Pd6SiSb2 in P-62m | DFT (r2SCAN) | width of hyperbolic range: 0.00 eV | mean interband ε2 from 800 to 2500 nm: 32
Sc6Zn2Al in Immm | DFT (r2SCAN) | width of hyperbolic range: 0.00 eV | mean interband ε2 from 800 to 2500 nm: 41
HfTiPd in I4mm | DFT (r2SCAN) | width of hyperbolic range: 0.00 eV | mean interband ε2 from 800 to 2500 nm: 34
WRh8 in I4/mmm | DFT (r2SCAN) | width of hyperbolic range: 0.00 eV | mean interband ε2 from 800 to 2500 nm: 86
YCuGa4 in Cmcm | DFT (r2SCAN) | width of hyperbolic range: 0.00 eV | mean interband ε2 from 800 to 2500 nm: 62
ZrAg2Zn in P4mm | DFT (r2SCAN) | width of hyperbolic range: 0.00 eV | mean interband ε2 from 800 to 2500 nm: 42
ZnAl2 in Pnma | DFT (r2SCAN) | width of hyperbolic range: 0.00 eV | mean interband ε2 from 800 to 2500 nm: 28
Ag4In2Al in Cm | DFT (r2SCAN) | width of hyperbolic range: 0.00 eV | mean interband ε2 from 800 to 2500 nm: 54
MgWB4 in Immm | DFT (r2SCAN) | width of hyperbolic range: 0.00 eV | mean interband ε2 from 800 to 2500 nm: 35
NbCoAuZn in P4mm | DFT (r2SCAN) | width of hyperbolic range: 0.00 eV | mean interband ε2 from 800 to 2500 nm: 37
Ca4PtGa3 in Pmm2 | DFT (r2SCAN) | width of hyperbolic range: 0.00 eV | mean interband ε2 from 800 to 2500 nm: 29
Ca3YMg4 in P4/mmm | DFT (r2SCAN) | width of hyperbolic range: 0.00 eV | mean interband ε2 from 800 to 2500 nm: 20